Simulation summary

When Sn$_{5}$Ge$_{3}$ (No. 1) is calculated with DFT (LDA) (remark: doubtful: it includes the strain energy of another functional's geometry), the formation enthalpy is 0.1 eV/atom.